Computed values

| Compound | Space group | System | Method | Remark | Highest power factor over relaxation time (300 K) [×10¹⁰ W/(m K² s)] |
|---|---|---|---|---|---|
| Ba(OH)<sub>2</sub> (barium hydroxide) | P2<sub>1</sub>/c, #14 | p-type conduction | r²SCAN + spin-orbit coupling | The holes are so heavy that they may hop rather than move in bands, which the calculation assumes | 4.0 |